DFT results

Al6Ba4Sr [No. 187]
functional: DFT (r2SCAN)
intraband plasma frequency: 2.35 eV
vF,rms: 2.88 ×10⁵ m/s
figure of merit ρ0λ: 29.4 ×10⁻¹⁶ Ω m²
lowest Drude plasma frequency: 2.30 eV
plasma frequency along the direction where it is highest: 2.44 eV
electrical resistivity times electron mean free path (ρ·λ) for transport along the best axis: 26.8 ×10⁻¹⁶ Ω m²

Al7N8Y [No. 8]
functional: DFT (r2SCAN)
barrier height for polarisation switching, upper bound: 284 meV per atom
upper bound on the polar well depth: 164 meV per atom
upper bound on the ideal switching field: 163 MV/cm
nonpolar reference energy per atom above the polar state: 233 meV per atom

Au4Ba2CaGa3 [No. 115]
functional: DFT (r2SCAN)
interband contribution to ε2 at 0.5 eV: 69
interband contribution to ε2 at 0.75 eV: 58
interband contribution to ε2 at 1 eV: 31
interband contribution to ε2 at 1.25 eV: 25
interband contribution to ε2 at 1.5 eV: 22
interband contribution to ε2 at 2 eV: 16

NiTiO3 (nickel(II) titanate) [No. 161]
functional: r²SCAN+U
largest sphere-integrated spin magnetic moment: 1.67 Bohr magnetons
splitting between spin-up and spin-down bands averaged over the top 1 eV of filled states: 0.029 eV
avg. spin splitting (CBM to CBM + 1 eV): 0.022 eV
energy of the lowest competing magnetic order relative to the lowest altermagnetic order: 2.5 meV per magnetic atom
experimental value: NiTiO3 (trigonal, R-3): ordered moment = 2.2 μB (for Ni, 4.2 K)

SnP2O6F2 [P-3], at 300 K
functional: r²SCAN+rVV10
median mean free path of heat carriers: 36 nm
median group velocity of heat-carrying phonons: 3.0 km s⁻¹
median phonon scattering time for heat-carrying modes: 10 ps

CoNb2S6 [No. 2], T/K = 600
functional: r²SCAN+rVV10
κ_lat (a axis): 1.4 W/(m·K)
b-direction phonon thermal conductivity kph: 8.6 W/(m·K)
κL along c: 3.8 W/(m·K)

CuInSe8Ti4 [No. 160]
functional: DFT (r2SCAN)
size of the In NMR quadrupolar coupling CQ: 75.1 MHz
highest ν_NQR(In): 12.5 MHz

Al4As4GaP [No. 44]
functional: PET-MAD-S 1.6 (machine-learned potential)
lowest zone-center optical phonon frequency (negative if imaginary): 76.17 cm-1

AgBaGeMg2 [No. 107]
functional: DFT (r2SCAN)
interband contribution to ε2 at 3 eV: 11
interband contribution to ε2 at 5 eV: 4.9

Fe2MgO8P2 [No. 1]
functional: r²SCAN+U
net magnetization: 0.00 μB per atom

cubic calcium fluoride, vanadium on the Ca site
functional: hybrid DFT (HSE06)
(3+/2+) CTL above the VBM: 0.88 eV
(3+/2+) CTL below the CBM: 8.57 eV
(2+/+) CTL above the VBM: 1.99 eV
(2+/+) CTL below the CBM: 7.46 eV
(+/0) CTL above the VBM: 5.46 eV
(+/0) CTL below the CBM: 3.99 eV

monolayer MoSi2N4 on TaS2
functional: r²SCAN+rVV10 with HSE06 band edges
remark: this method failed a lab check: a barrier's change between two contacts, against spectra
n-type Schottky barrier: 1.97 eV
p-type Schottky barrier: 0.408 eV

C10H12BrNO3S [No. 4]
functional: r²SCAN + spin-orbit coupling
hole-band spin splitting: 13 meV
valence-band spin-splitting strength αv: 0.05 eV Å
magnitude of the conduction-band spin splitting: 0.00 meV

Fd-3m LaPt2(110) on Cmce P(010)
functional: r²SCAN+rVV10
smallest cross-interface atomic separation: 2.26 Å
interface dipole: -0.84 eV

AgNa2Sn2 [No. 141]
functional: r²SCAN+rVV10
net magnetization: 0.00 μB per atom

CoFK2O2 [No. 164]
functional: DFT (r2SCAN)
remark: doubtful
electron band mass: 3.22 m_e

Ag2GeS2Se [No. 36]
functional: DFT (r2SCAN)
high-frequency dielectric constant: 7.89
ionic dielectric constant ε_ion: 3.09
optical index n: 2.81
birefringence Δn: 0.268
normal-incidence reflectivity from ε∞: 0.225
αel: 23.5 Å³ per formula unit

Ag2Ca3Ge3 [No. 63]
functional: DFT (r2SCAN)
cell volume per atom: 22.4 Å^3/atom

K4P2S6·4H2O [P21/c]
functional: DFT (r2SCAN)
specific heat at constant volume at 298 K: 0.854 J g⁻¹ K⁻¹

Ba2NiO4Sr [No. 15]
functional: hybrid DFT (HSE06)
crystal density: 5.763 g/cc
mean nearest-neighbour distance: 2.245 Å
cell parameter a: 11.66 Å
b: 7.662 Å
lattice constant c: 7.110 Å
angle between the a and c axes of the conventional cell: 118.4 degrees

Ca3In4La [No. 166]
functional: DFT (r2SCAN)
per-atom electron population of the occupied La(5d) states: 2.4
band center ε_5d − EF of occupied La states: -2.03 eV
per-atom electron population of the occupied La(4f) states: 0.1
band center ε_4f − EF of occupied La states: -0.91 eV
per-atom electron population of the occupied In(5s) states: 1.5
band center ε_5s − EF of occupied In states: -5.36 eV

Mo2NbTaW4 [No. 115]
functional: PET-MAD-S 1.6 (machine-learned potential)
remark: without LO-TO splitting
highest phonon wavenumber at q = 0 (without LO–TO splitting): 221 cm-1

Cu2As2O7 (copper(II) pyroarsenate) [No. 12]
functional: GW (G₀W₀@r²SCAN)
QP weight at the VBM: 0.66
Z_CBM: 0.65

a-Si–Ca–O–N (29 at.% Si, 13 at.% Ca, 31.9 at.% O and 26.1 at.% N)
functional: r²SCAN+rVV10
remark: a learned potential made the glass
volumetric mass density: 2.89 g/cc